We ran r2SCAN+rVV10 on Cu(111) (Fm-3m) on top of Si(110) (Fd-3m), fit 4 (remark: this method failed a lab check: work of separation) and found that its work of separation is 2.85 J/m2.
When Fd-3m ZrW2(110) on F-43m SiC(110) is calculated with r2SCAN+rVV10 (remark: this method failed a lab check: work of separation), the work of separation is 4.57 J/m2.
We ran r2SCAN+rVV10 on Pm-3m TmIn3(100) on P212121 ZnO2H2(101) (remark: this method failed a lab check: work of separation) and found that its work of separation is 1.15 J/m2.
We ran r2SCAN+rVV10 on Sb2S3(100) (Pnma) on top of BaTe3(001) (P-421m) and found that its work of separation is 0.22 J/m2, its shortest film–substrate distance is 3.15 Å and its interface dipole is -0.14 eV.
We ran r2SCAN+rVV10 on P-3m1 Hf2N2S(0001) on Fm-3m PbS(100) and found that its work of separation is 0.62 J/m2, its shortest film–substrate distance is 2.55 Å and its interface dipole is 1.04 eV.
We ran r2SCAN+rVV10 on I41/amd Mo2N(001) on F-43m CdS(100) (remark: this method failed a lab check: work of separation) and found that its work of separation is 2.03 J/m2.
When ZrS3(001) (P21/m) on top of K2SO4(010) (Pnma) is calculated with r2SCAN+rVV10, the work of separation is 0.269 J/m2, the shortest film–substrate distance is 3.08 Å and the interface dipole is 0.0307 eV.
We ran r2SCAN+rVV10 on P-3m1 PtSe2(0001) on Fm-3m GeTe(111) (remark: this method failed a lab check: work of separation) and found that its work of separation is 0.348 J/m2.
When Au(110) (Fm-3m) on top of LaScO3(001) (Pnma) is calculated with r2SCAN+rVV10 (remark: this method failed a lab check: work of separation), the work of separation is 1.11 J/m2.
We ran r2SCAN+rVV10 on Ni2B(101) (I4/mcm) on top of ScRh3(100) (Pm-3m) and found that its work of separation is 4.40 J/m2, its shortest film–substrate distance is 2.12 Å and its ΔΦ (Ni2B relative to ScRh3) is 0.56 eV.
When Al(110) (Fm-3m) on top of ZnV2O6(001) (C2/m) is calculated with r2SCAN+rVV10 (remark: this method failed a lab check: work of separation), the work of separation is 1.41 J/m2.
We ran r2SCAN+rVV10 on Fd-3m LaRh2(110) on Fm-3m Co2MnSi(110) and found that its work of separation is 3.61 J/m2, its shortest film–substrate distance is 2.34 Å and its ΔΦ (LaRh2 relative to Co2MnSi) is -0.87 eV.
We ran r2SCAN+rVV10 on P2/c InTaO4(010) on R-3 NiTiO3(10-11) and found that its work of separation is 1.27 J/m2, its shortest film–substrate distance is 2.04 Å and its interface dipole is -0.113 eV.
We ran r2SCAN+rVV10 on BaZnF4(010) (Cmc21) on top of InGaO3(11-20) (P63/mmc) and found that its work of separation is 0.777 J/m2, its shortest film–substrate distance is 2.16 Å and its interface dipole is -0.141 eV.
When PdCoO2(01-15) (R-3m) on top of CdSe(10-10) (P63mc) is calculated with r2SCAN+rVV10 (remark: this method failed a lab check: work of separation), the work of separation is 1.40 J/m2.
We ran r2SCAN+rVV10 on I41/amd YSi2(001) on Cmcm BaPdS2(010) (remark: this method failed a lab check: work of separation) and found that its work of separation is 0.756 J/m2.
We ran r2SCAN+rVV10 on SrAs(10-10) (P-62m) on top of SrBi2O4(100) (C2/m) and found that its work of separation is 0.77 J/m2, its shortest film–substrate distance is 2.51 Å and its interface dipole is 0.14 eV.
When ZrN(100) (Fm-3m) on top of Co(100) (Fm-3m), fit 2 is calculated with r2SCAN+rVV10, the work of separation is 2.87 J/m2, the shortest film–substrate distance is 2.20 Å and the ΔΦ (ZrN relative to Co) is -2.34 eV.
When MgO2H2(0001) (P-3m1) on top of Ar(111) (Fm-3m) is calculated with r2SCAN+rVV10, the work of separation is 0.125 J/m2, the shortest film–substrate distance is 2.60 Å and the interface dipole is 0.00795 eV.
When Pt(100) (Fm-3m) on top of OsP2(101) (Pnnm) is calculated with r2SCAN+rVV10 (remark: this method failed a lab check: work of separation), the work of separation is 3.80 J/m2.
We ran r2SCAN+rVV10 on KZnF3(100) (Pm-3m) on top of Li3TaO4(001) (C2/c) and found that its work of separation is 1.94 J/m2, its shortest film–substrate distance is 1.94 Å and its interface dipole is -0.0995 eV.
When Na(110) (Im-3m) on top of CoAl(111) (Pm-3m), fit 4 is calculated with r2SCAN+rVV10, the work of separation is 1.52 J/m2, the shortest film–substrate distance is 2.64 Å and the ΔΦ (Na relative to CoAl) is -1.53 eV.
We ran r2SCAN+rVV10 on Ta2AlC(0001) (P63/mmc) on top of TbNiSb(110) (F-43m) (remark: this method failed a lab check: work of separation) and found that its work of separation is 3.37 J/m2.
We ran r2SCAN+rVV10 on ZrO2(210) (Pca21) on top of AlGaN2(100) (Pmc21) [wurtzite (11-20)] and found that its work of separation is 2.13 J/m2, its shortest film–substrate distance is 1.81 Å and its interface dipole is -0.51 eV.